Computed values

1. MnPt12In3 (P4/mmm, no. 123): r2SCAN electronic density of states at the Fermi level N(EF) 0.86 per eV per atom
2. Ba4SrCa4 (I4/mmm, no. 139): r2SCAN electronic density of states at the Fermi level N(EF) 1.04 per eV per atom
3. Y3C4 (P4/mnc): r2SCAN electronic density of states at the Fermi level N(EF) 0.20 per eV per atom
4. Ca2MgRuO6 (P2_1/c, no. 14): r2SCAN electronic density of states at the Fermi level N(EF) 0.41 per eV per atom
5. NiScPa2S5 (Cmc21): r2SCAN electronic density of states at the Fermi level N(EF) 0.48 per eV per atom
6. YNi9Cu2 (P4/mbm): r2SCAN electronic density of states at the Fermi level N(EF) 0.56 per eV per atom
7. YRu2IrB (P4/mmm): r2SCAN electronic density of states at the Fermi level N(EF) 0.54 per eV per atom
8. BaPd3 (R-3m): r2SCAN electronic density of states at the Fermi level N(EF) 0.78 per eV per atom
9. V2Ir3Pt (Cmmm, no. 65): r2SCAN electronic density of states at the Fermi level N(EF) 0.63 per eV per atom
10. Hf3B2Bi (P6_3/mmc, no. 194): r2SCAN electronic density of states at the Fermi level N(EF) 0.26 per eV per atom
11. Ba2Pd4AuGa3 (P-4m2, no. 115): r2SCAN electronic density of states at the Fermi level N(EF) 0.45 per eV per atom
12. MgZr2Al (P4/mmm, no. 123): r2SCAN electronic density of states at the Fermi level N(EF) 0.62 per eV per atom
13. LaMgPtAu (R3m, no. 160): r2SCAN electronic density of states at the Fermi level N(EF) 0.42 per eV per atom
14. Ta4Ir5Zn (P4/mmm, no. 123): r2SCAN electronic density of states at the Fermi level N(EF) 0.73 per eV per atom
15. Sr5InAl8 (R-3m, no. 166): r2SCAN electronic density of states at the Fermi level N(EF) 0.49 per eV per atom
16. YRh2Al3 (P6/mmm, no. 191): r2SCAN electronic density of states at the Fermi level N(EF) 0.57 per eV per atom